Computed values

r²SCAN+rVV10 run on triclinic C₁₄H₂₄AuKN₂O₆S₂ (space group No. 2) finished: ⟨q_Bader⟩(K) = 0.89 e, ⟨q_Bader⟩(Au) = 0.12 e, ⟨q_Bader⟩(C) = 0.52 e, ⟨q_Bader⟩(O) = -1.13 e, ⟨q_Bader⟩(N) = -1.32 e, ⟨q_Bader⟩(H) = 0.03 e
r2SCAN run on HoMnGe (space group Pnma) finished: ⟨q_Bader⟩(Ho) = 1.46 e, ⟨q_Bader⟩(Mn) = 0.20 e, ⟨q_Bader⟩(Ge) = -1.66 e
r²SCAN+U+rVV10 run on trigonal Cl₉Cr₂K₃Na (space group No. 164) finished: ⟨q_Bader⟩(K) = 0.89 e, ⟨q_Bader⟩(Na) = 0.87 e, ⟨q_Bader⟩(Cr) = 1.55 e, ⟨q_Bader⟩(Cl) = -0.74 e
r2SCAN run on orthorhombic Mn₅Ru₃ (space group No. 65) finished: ⟨q_Bader⟩(Mn) = 0.47 e, ⟨q_Bader⟩(Ru) = -0.78 e